First-principles data

| compound | symmetry | functional | result |
|---|---|---|---|
| orthorhombic NaLa(CO3)2 | Pmc21 | r2SCAN+rVV10 | unit cell volume 235.0 Å³; number of formula units Z 2; volume per atom 11.75 Å³ |
| Ta4Pt5 | I4/mmm | PET-OMat-S (machine-learned potential) | conventional cell volume (Z = 2) 297.7 Å³ |
| trigonal ordered HgBeS0.5Se1.5 | P3m1 | PET-OMAD-S (machine-learned potential) | cell volume V 172.8 Å³; number of atoms in the cell 8; volume per atom 21.60 Å³ |
| trigonal Sr2CaAg3 | P-3m1 | PET-OMAD-S (machine-learned potential) | cell volume V 323.7 Å³; number of formula units Z 2 |
| trigonal ordered GaSe0.625S0.375 | P3m1 | PBE+D3(BJ) | unit cell volume 373.2 Å³; number of atoms in the cell 16 |
| tetragonal potassium yttrium tetrafluoride | P4/mmm | r2SCAN+rVV10 | unit-cell volume 89.58 Å³; number of atoms in the cell 6 |
| tetragonal Ag2InSn | P4/mmm | r2SCAN+rVV10+SOC | unit-cell volume 82.40 Å³; number of formula units Z 1; volume per atom 20.60 Å³ |
| orthorhombic ZrWC | Ima2 | PET-OMAD-S (machine-learned potential) | conventional cell volume 156.5 Å³; number of formula units Z 4; volume per atom 13.05 Å³ |
| trigonal CdPbSeTe | P3m1 | DFT (PBEsol) | unit-cell volume 145.6 Å³; number of atoms in the cell 4 |
| tetragonal V2MoAu | P4/mmm | hybrid DFT (HSE06) | volume of the conventional unit cell 58.70 Å³; number of atoms in the cell 4 |
| orthorhombic AlSnO(BO3) | Pnma | DFT (r2SCAN) | unit cell volume 318.4 Å³; number of atoms in the cell 28; volume per atom 11.37 Å³ |
| tetragonal Ba3Sr12La | P4/mmm | DFT (r2SCAN) | volume of the conventional unit cell (Z = 1) 911.5 Å³ |
| monoclinic Ra2HOAt | C2/m | r2SCAN+rVV10 | unit cell volume (Z = 4) 630.2 Å³ |
| monoclinic GeV2S5 | C2/m | r2SCAN+rVV10 | volume of the conventional unit cell (Z = 4) 720.6 Å³ |
| Os3As2 | P-3m1 | PET-OMat-S (machine-learned potential) | volume of the conventional unit cell (Z = 1) 79.32 Å³; volume per atom 15.86 Å³ |
| KLaTi2O6 | Amm2 | MACE-MPA-0 (machine-learned potential) | unit cell volume 245.5 Å³; number of formula units Z 2 |
| hexagonal ErCo4B | P6/mmm | DFT (r2SCAN) | unit cell volume 145.1 Å³; number of formula units Z 2 |
| zinc-blende CdTe | F-43m | PET-OMat-S (machine-learned potential) | cell volume V 291.1 Å³; number of formula units Z 4 |
| cubic PtMg2 | Fm-3m | rSCAN | unit cell volume 242.6 Å³; number of formula units Z 4 |
| orthorhombic Mo2As2P | Imm2 | r2SCAN+D3(BJ)-ATM | unit cell volume (20 atoms) 337.4 Å³; volume per atom 16.87 Å³ |
| cubic Nb3P | Pm-3n | DFT (r2SCAN) | unit cell volume (Z = 2) 128.4 Å³ |
| tetragonal PtPd2Al | I4/mcm | MACE-MPA-0 (machine-learned potential) | unit cell volume (16 atoms) 241.3 Å³ |
| Heusler Pd2MnSn | - | revPBE | unit-cell volume (16 atoms) 270.9 Å³ |
| orthorhombic Sc3Se | Pnma | DFT (r2SCAN) | unit cell volume (16 atoms) 349.3 Å³ |
| SnAu2SbBi2 | Cm | DFT (PBEsol) | unit-cell volume 322.2 Å³; number of formula units Z 2; volume per atom 26.85 Å³ |
| LiAgB2C2 | P-3m1 | MACE-MPA-0 (machine-learned potential) | cell volume (Z = 1) 54.76 Å³ |
| LuHfCr7 | R-3m | DFT (PBE) | cell volume V (hexagonal axes) 782.5 Å³; number of formula units Z 6; volume per atom 14.49 Å³ |
| tetragonal Be2SiCN4 | I-42m | DFT (r2SCAN) | volume of the conventional unit cell 114.1 Å³; number of formula units Z 2; volume per atom 7.130 Å³ |
| monoclinic RbCr3O5 | P21/m | DFT (r2SCAN) | cell volume (18 atoms) 210.4 Å³ |
| orthorhombic caesium metaphosphate | Pnma | DFT (r2SCAN) | conventional cell volume (20 atoms) 396.6 Å³; volume per atom 19.83 Å³ |
| monoclinic CdPbS2 | C2/m | SCAN+rVV10 | unit cell volume (24 atoms) 553.8 Å³; volume per atom 23.08 Å³ |
| Si4C3Ge | Pmm2 | DFT-LDA | unit cell volume 96.70 Å³; number of atoms in the cell 8; volume per atom 12.09 Å³ |